Computed values

Within MACE-MPA-0 (machine-learned potential), ZrRu2Si2 in I4/mmm is found to have a unit cell volume (Z = 2) of 158.2 Å³.
Within HSE06, Ba₃CoC₄ in C2/m is found to have a unit cell volume of 332.9 Å³ and a number of atoms in the cell of 16.